DFT results

NbOBr2 (C2)
functional: r2SCAN+D3(BJ)
average bond length from Br to its 2 closest atoms: 2.632 angstrom